DFT results

Formula  Symmetry  Functional  Result
Mo3Cr  Fm-3m  MACE-MPA-0 (machine-learned potential)  unit cell volume (16 atoms) 234.9 Å³
Sn2La2Ca  P4/mbm  DFT-r2SCAN  unit cell volume 327.8 Å³; number of atoms in the cell 10; volume per atom 32.78 Å³
Bi5GaZn2  Cm  r2SCAN+rVV10  unit cell volume (16 atoms) 437.6 Å³; volume per atom 27.35 Å³
Ge4Si3C  P3m1  OFR2  unit cell volume 150.9 Å³; number of atoms in the cell 8
GaTa2C  R-3m  PET-MAD-S 1.6 (machine-learned potential)  unit cell volume (hexagonal axes, Z = 3) 170.1 Å³
InLiO2  P2  DFT-r2SCAN  unit cell volume 868.8 Å³; number of formula units Z 20; volume per atom 10.86 Å³
AlMn2Ti3  P4/mmm  DFT-r2SCAN  unit cell volume 84.48 Å³; number of atoms in the cell 6
cubic In2CdS4  -  vdW-DF2  unit cell volume (Z = 8) 1440 Å³; volume per atom 25.71 Å³
Tl2Ge4O9  P63/m  DFT-r2SCAN  unit cell volume 422.1 Å³; number of atoms in the cell 30
diamond cubic Si  Fd-3m  GFN1-xTB (tight binding)  unit cell volume (8 atoms) 175.9 Å³
CdCa2O3  Immm  r2SCAN+D3(BJ)  unit cell volume (Z = 2) 159.6 Å³
Ga2Pd2Mg7  C2/m  DFT-r2SCAN  unit cell volume (22 atoms) 409.2 Å³